First-principles data

NiAs-type SnCu (P63/mmc) was studied in DFT (r2SCAN), where its unit cell volume (4 atoms) equals 74.40 Å³ and its volume per atom equals 18.60 Å³. Within DFT (PBEsol), ZnPb3SeTe3 (#6) is found to have a unit cell volume of 270.3 Å³, a number of formula units Z of 1 and a volume per atom of 33.79 Å³. W4ZrY7N16 (#166) was studied in DFT (r2SCAN), where its volume of the unit cell (hexagonal axes) equals 1178 Å³ and its number of formula units Z equals 3. Al2In5P2As5 (#160) was studied in DFT-LDA, where its unit cell volume (hexagonal axes, 42 atoms) equals 1062 Å³ and its volume per atom equals 25.29 Å³.